At the r²SCAN with the coupling to phonons level, Ir₂La₄I₃ (space group P3̄m1, No. 164) shows an electronic heat capacity coefficient γ_el (r2SCAN functional) of 24.01 mJ/(mol K²).
At the DFT (r2SCAN) level, PtPd₂Sr₂ (space group Immm, No. 71) shows an ε_2^inter(3 eV) of 11 and an ε_2^inter(5 eV) of 5.0.